First-principles data

compound; space group; case; method; r2SCAN-calculated energy of nondissociative adsorption of NH3 [eV]
BaSrBi3; Pnna; (101) surface; r²SCAN; -0.82